Computed values

formula & space group & experiment & method & result \\
\hline
Tl$_2$O & #166 & density 10.45 g/cm³ & rev-vdW-DF2 & density 9.94 g/cc; decomposition energy (negative if stable) -85 meV per atom \\
Th$_3$ON$_2$Te$_3$ & #139 & - & r2SCAN+rVV10 & density 9.00 g/cc; atomisation energy per atom 6.44 eV/atom; DOS(E$_F$) 0.319 per eV per atom \\
Hf$_5$Si$_3$B & #193 & - & r2SCAN+rVV10 & density 11.00 g/cc; decomposition energy (negative if stable) 67 meV per atom; atomisation energy per atom 6.86 eV/atom; DOS(E$_F$) 0.57 per eV per atom \\
Al$_2$IrSi & #194 & - & r2SCAN & density 7.66 g/cc; atomisation energy per atom 5.24 eV/atom; DOS(E$_F$) 0.31 per eV per atom \\
TlPO4 & I-4 & - & r2SCAN & density 5.08 g/cc; atomisation energy per atom 4.48 eV/atom \\
Rh$_2$Ni & #71 & - & PBE & density 11.20 g/cc; decomposition energy (negative if stable) 30 meV per atom; atomisation energy per atom 5.37 eV/atom; DOS(E$_F$) 1.78 per eV per atom \\
In$_2$Bi$_2$Te$_2$Se$_3$ & #166 & - & r2SCAN+rVV10 & density 6.63 g/cc; decomposition energy (negative if stable) 50 meV per atom; atomisation energy per atom 3.04 eV/atom \\
cubic MoFeSr$_2$O$_6$ & - & MoFeSr2O6 (double perovskite, P4/mmm): density 5714 kg/m³ & r2SCAN & density 5.72 g/cc; decomposition energy (negative if stable) -5 meV per atom; atomisation energy per atom 5.68 eV/atom; DOS(E$_F$) 0.16 per eV per atom \\
PdMgF$_6$ & #148 & density 4.21 g/cm³ (LiSbF6 type, X-ray) & r2SCAN & density 4.24 g/cc; decomposition energy (negative if stable) -69 meV per atom; atomisation energy per atom 3.74 eV/atom \\
InTl$_3$Te$_4$ & #121 & - & r2SCAN & density 7.50 g/cc; decomposition energy (negative if stable) 7 meV per atom; atomisation energy per atom 2.60 eV/atom \\
TlSbO$_3$ & #163 & - & r2SCAN & density 6.79 g/cc; decomposition energy (negative if stable) -101 meV per atom; atomisation energy per atom 4.03 eV/atom \\
Fe$_2$CsF$_7$ & #127 & - & r2SCAN+U & density 4.03 g/cc \\
MoTi$_2$B$_2$ & #127 & - & r2SCAN & density 6.19 g/cc; decomposition energy (negative if stable) 21 meV per atom; atomisation energy per atom 6.19 eV/atom; DOS(E$_F$) 0.47 per eV per atom \\
TlPdTb & #189 & - & PBE & density 11.42 g/cc; decomposition energy (negative if stable) 4 meV per atom; DOS(E$_F$) 0.88 per eV per atom \\
MgMnF4 & Cmc21 & - & PBE & density 3.21 g/cc; decomposition energy (negative if stable) 95 meV per atom; atomisation energy per atom 4.50 eV/atom \\
Y$_2$CaSe$_4$ & #122 & Y2CaSe4 (Yb3Se4 type): density 4.47 g/cm³ (X-ray) & PBE & density 5.24 g/cc; atomisation energy per atom 4.86 eV/atom \\